MgYZn2Ga (space group I-4m2) was studied in PET-OMat-S (machine-learned potential), where its frequency of the lowest Γ-point optical mode (negative values denote imaginary frequencies) equals 86.31 cm-1.
Within MACE-MPA-0 (machine-learned potential), CaZrIr₂ (space group P4/mmm, No. 123) ((001) biaxial strain, ε = -4.5%) is found to have a frequency of the lowest Γ-point optical mode (negative values denote imaginary frequencies) of 76.70 cm-1.
Y₂PdCuAl₄ (space group Amm2, No. 38) was studied in GGA-PBEsol, where its frequency of the lowest Γ-point optical mode (negative values denote imaginary frequencies) equals 108.7 cm-1, its total EPC strength λ equals 0.217 and its electronic MFP λ_e (T = 300 K) equals 10.83 nm.
MoNi₂Al (space group P4/mmm, No. 123) was studied in HSE, where its frequency of the lowest Γ-point optical mode (negative values denote imaginary frequencies) equals 157.3 cm-1.
ordered Ba₀.₅Sr₀.₅Ni₂ (space group Immm, No. 71) was studied in PET-OMat-S (machine-learned potential), where its frequency of the lowest Γ-point optical mode (negative values denote imaginary frequencies) equals 82.65 cm-1.
MgCd2Zn2Te5 (space group Imm2) was studied in PET-OMat-S (machine-learned potential), where its frequency of the lowest Γ-point optical mode (negative values denote imaginary frequencies) equals 31.15 cm-1.
Within GGA-PBEsol, ZrPdAuSn (space group F-43m) (on the lattice of ZrPdCuSn) is found to have a frequency of the lowest Γ-point optical mode (negative values denote imaginary frequencies) of 108.6 cm-1.
Within PET-OMat-S (machine-learned potential), Sc₅YGaN₇ (space group R3m, No. 160) is found to have a frequency of the lowest Γ-point optical mode (negative values denote imaginary frequencies) of 65.67 cm-1.